DFT results

At the PET-OMat-S (machine-learned potential) level, ZnCd5Te3SSe2 (space group Cm) shows a unit-cell volume (Z = 2) of 748.4 Å³.

At the mBEEF level, AlIr2ZrY (space group I-4m2) shows a unit-cell volume of 195.3 Å³ and a number of atoms in the cell of 10.

At the r2SCAN+rVV10 level, GdFrS2 (space group R-3m) shows a unit-cell volume (hexagonal axes, Z = 3) of 360.6 Å³.

At the DFT-r2SCAN level, NH4Cd2ClF4 (space group Pnma) shows a unit-cell volume of 553.4 Å³ and a number of formula units Z of 4.